Computed values

Ca(OTf)2 [#148] was studied in r²SCAN+rVV10, where its mass per unit volume equals 2.28 g/cm3, its E_hull (compound itself excluded from the hull) equals 152 meV atom⁻¹ and its cohesive energy equals 4.59 eV atom⁻¹. Ag2Ga2SeS3 [C2] was studied in r²SCAN+rVV10, where its mass per unit volume equals 5.01 g/cm3, its E_hull (compound itself excluded from the hull) equals 3 meV atom⁻¹ and its cohesive energy equals 3.63 eV atom⁻¹. Within PBEsol, CeSn [#194] is found to have a mass per unit volume of 6.791 g/cm3, a mean distance to the closest neighbouring atom of 3.168 Å, a unit cell dimension a of 4.351 Å, a c lattice constant of 7.721 Å and a shortest distance between tin and a neighbouring atom of 3.168 Å. FeCo10B3 [#225] was studied in r2SCAN, where its mass per unit volume equals 8.13 g/cm3, its E_hull (compound itself excluded from the hull) equals 71 meV atom⁻¹, its cohesive energy equals 5.12 eV atom⁻¹ and its total DOS at the Fermi energy equals 0.95 per eV per atom. Sc2SnO5 [#62] (no spin) was studied in r²SCAN+U, where its mass per unit volume equals 4.56 g/cm3. Within a learned potential, amorphous Se68Sb21Ga11 is found to have a ρ_mass of 4.970 g/cm3 and an atomic number density of 34.426 atoms/nm³. LaYb2N3 [#194] was studied in r2SCAN, where its mass per unit volume equals 9.75 g/cm3, its E_hull (compound itself excluded from the hull) equals 186 meV atom⁻¹, its cohesive energy equals 5.09 eV atom⁻¹ and its total DOS at the Fermi energy equals 0.67 per eV per atom. Experimentally, Nb2GeC (P63/mmc) has a density of 7.7 g/cm³ (theoretical density from lattice parameters). Nb2GeC MAX phase [P63/mmc] was studied in r2SCAN, where its mass per unit volume equals 7.82 g/cm3, its cohesive energy equals 6.69 eV atom⁻¹ and its total DOS at the Fermi energy equals 0.325 per eV per atom.